DFT results

Ti6AsSe8 [R-3]
functional: r²SCAN
net magnetic moment: 0.00 μB per atom

Rb<sub>2</sub>TcCl<sub>5</sub>F [I4mm, tetragonal]
functional: r²SCAN+rVV10
net magnetic moment: 0.00 μB per atom

Sc<sub>2</sub>Hf<sub>3</sub>ZrC<sub>4</sub>N<sub>2</sub> [Pmma, orthorhombic]
functional: r²SCAN
net magnetic moment: 0.00 μB per atom

Na<sub>3</sub>Mg<sub>2</sub>RuO<sub>6</sub> [C2/m, monoclinic]
functional: r²SCAN
net magnetic moment: 0.00 μB per atom

CoRhF6 [P-1]
functional: r²SCAN+U
net magnetic moment: 0.00 μB per atom

SrLaCu<sub>2</sub>O<sub>4</sub> [Pmma, orthorhombic]
functional: HSE
net magnetic moment: 0.00 μB per atom

TiMnO<sub>4</sub> [P2<sub>1</sub>/c, monoclinic], +2% biaxial strain in (001), no Poisson relaxation
functional: HSE
net magnetic moment: 0.00 μB per atom

VPd<sub>12</sub>Sb<sub>3</sub> [P4/mmm, tetragonal]
functional: r²SCAN
net magnetic moment: 0.00 μB per atom

Y<sub>2</sub>Fe<sub>3</sub>Co [R-3m, rhombohedral]
functional: r²SCAN
net magnetic moment: 1.14 μB per atom

Gd<sub>3</sub>RuO<sub>7</sub> [Cmcm, orthorhombic], (010) biaxial strain, ε = -2.25%
functional: GGA-PBEsol
net magnetic moment: 2.18 μB per atom

YFe<sub>2</sub>B<sub>6</sub> [Immm, orthorhombic]
functional: r²SCAN
net magnetic moment: 0.00 μB per atom

CaUAs<sub>2</sub> [R-3m, rhombohedral]
functional: r²SCAN+rVV10
net magnetic moment: 0.00 μB per atom

MnRhPtIn [I-4m2]
functional: r²SCAN
net magnetic moment: 0.00 μB per atom

Zr<sub>2</sub>Mn<sub>5</sub>Sn<sub>3</sub> [Pmm2, orthorhombic]
functional: r²SCAN
remark: the magnetic order is undecided
net magnetic moment: 0.38 μB per atom

NiMn<sub>2</sub>TiO<sub>6</sub> [R3, rhombohedral]
functional: r²SCAN
net magnetic moment: 0.40 μB per atom

AgHg<sub>3</sub>Cd<sub>8</sub>Se<sub>12</sub> [P1, triclinic]
functional: r²SCAN+rVV10
net magnetic moment: 0.00 μB per atom

bcc Fe [Im-3m, cubic]
functional: PBEsol+SOC
net magnetic moment: 2.09 μB per atom
lab value: saturation moment per atom = 2.22 μB (from saturation magnetisation)

laitakarite (Bi<sub>4</sub>Se<sub>2</sub>S)
functional: r²SCAN+rVV10
net magnetic moment: 0.00 μB per atom

KZnPuTe<sub>3</sub> [Cmcm, orthorhombic]
functional: r²SCAN+rVV10
net magnetic moment: 0.83 μB per atom

NiTcO2 [C2/m]
functional: r²SCAN+U
net magnetic moment: 0.27 μB per atom

CaCuMg<sub>14</sub>O<sub>16</sub> [P4/mmm, tetragonal]
functional: r²SCAN
net magnetic moment: 0.03 μB per atom

AlGe14As [R3m]
functional: r²SCAN
net magnetic moment: 0.00 μB per atom

FePd5Ga2 [Pbam]
functional: r²SCAN
net magnetic moment: 0.48 μB per atom

KAgZrSeS<sub>2</sub> [P2<sub>1</sub>/m, monoclinic]
functional: r²SCAN
net magnetic moment: 0.00 μB per atom

Sr<sub>4</sub>Re<sub>6</sub>O<sub>19</sub> [P-3m1, trigonal]
functional: r²SCAN
remark: the magnetic order is undecided
net magnetic moment: 0.31 μB per atom

BaMgSc<sub>2</sub>Al<sub>2</sub>Si<sub>2</sub>O<sub>12</sub> [C2, monoclinic]
functional: r²SCAN
net magnetic moment: 0.00 μB per atom

V3PO7, (11-20) film, about 8 Å thick (on the ordered crystal's own axes)
functional: HISS
net magnetic moment: 0.55 μB per atom

Heusler ScCo<sub>2</sub>Sn, pressurized to 15 GPa
functional: GGA-PBEsol
net magnetic moment: 0.25 μB per atom
lab value: ScCo2Sn (Fm-3m) at ambient pressure: saturation moment per atom = 0.255 μB (at 4.2 or 5 K)

Cd<sub>2</sub>NpMoO<sub>8</sub> [Cmmm, orthorhombic]
functional: r²SCAN+U
net magnetic moment: 0.00 μB per atom

VSnO<sub>4</sub> [Cmmm, orthorhombic], m/n superlattice, m = 1, n = 1
functional: TASK
net magnetic moment: 0.17 μB per atom

Hf<sub>2</sub>NbSe<sub>6</sub> [C2/m, monoclinic]
functional: r²SCAN+rVV10
net magnetic moment: 0.00 μB per atom

Ce<sub>6</sub>N<sub>5</sub> [C2/m, monoclinic]
functional: r²SCAN
net magnetic moment: 0.00 μB per atom